DFT results

lanthanum bismuth oxide (La2BiO5) (C2) was studied in r²SCAN, where its unit cell volume equals 541.4 Å³ and its number of formula units Z equals 4.
the Zr-In compound Zr2In (P6_3/mmc) was studied in BEEF-vdW, where its cell volume equals 136.1 Å³ and its number of formula units Z equals 2.
Li4Hf2ZnIn5 (I4/mmm) was studied in HSE, where its cell volume equals 451.3 Å³ and its number of atoms in the cell equals 24.
Within r²SCAN, TaRe (Pm-3m) is found to have a unit cell volume (Z = 1) of 32.45 Å³.
Within PET-OMat-S (machine-learned potential), GaAuSeTe (P4mm) is found to have a cell volume V (Z = 1) of 116.0 Å³.
Sb2PBi (I-42d) was studied in PET-OMAD-S (machine-learned potential), where its volume of the conventional unit cell (Z = 4) equals 410.9 Å³.
Within r²SCAN, Rb4PdSi2O7 (P-1) is found to have a cell volume V of 264.3 Å³, a number of atoms in the cell of 14 and a volume per atom of 18.88 Å³.
CsZnAs (C2/m) was studied in HSE, where its unit cell volume (12 atoms) equals 406.5 Å³ and its volume per atom equals 33.87 Å³.